{"formula": "copper aluminum phosphide CuAlP₄", "sg": "P4₁, #76", "xc": "r²SCAN", "conventional cell volume (24 atoms) [Å³]": 454.3}
{"formula": "Ba₂Sr₆RhPt intermetallic", "sg": "Fm-3m, #225", "xc": "r²SCAN", "conventional cell volume (Z = 4) [Å³]": 1795}
{"formula": "Ti₅Pt₄Al intermetallic", "sg": "P4/mmm, #123", "xc": "MACE-MPA-0 (machine-learned potential)", "conventional cell volume (Z = 1) [Å³]": 159.1}
{"formula": "B19 AuCd", "sg": "Pmma, #51", "xc": "r²SCAN", "conventional cell volume [Å³]": 75.30, "number of atoms in the cell": 4}
{"formula": "half-Heusler HfRhSb", "xc": "PBE", "conventional cell volume [Å³]": 250.4, "number of atoms in the cell": 12}
{"formula": "nickel oxide (NiO)", "sg": "P4₂/mmc, #131", "xc": "MACE-MPA-0 (machine-learned potential)", "conventional cell volume [Å³]": 44.02, "number of formula units Z": 2}
{"formula": "Nb2CrMn", "sg": "P4/mmm", "xc": "r²SCAN", "conventional cell volume [Å³]": 58.24, "number of formula units Z": 1}
{"formula": "CsLaCoCl6", "sg": "C2", "xc": "r2SCAN+U+rVV10", "conventional cell volume (18 atoms) [Å³]": 615.2}
{"formula": "V₃Hf₄Ga intermetallic", "sg": "Pmmm, #47", "xc": "PBEsol", "conventional cell volume [Å³]": 140.1, "number of atoms in the cell": 8}
{"formula": "Pd₄Al₇In intermetallic", "sg": "P-43m, #215", "xc": "LDA", "conventional cell volume [Å³]": 205.8, "number of formula units Z": 1}
{"formula": "hafnium titanium nitride Hf₂TiN₂", "sg": "R-3m, #166", "xc": "HSE06", "conventional cell volume (hexagonal axes) [Å³]": 193.6, "number of formula units Z": 3}
{"formula": "Cu₂FeAl intermetallic", "sg": "Fm-3m, #225", "xc": "PBEsol", "remark": "not the ground state", "conventional cell volume [Å³]": 194.3, "number of formula units Z": 4}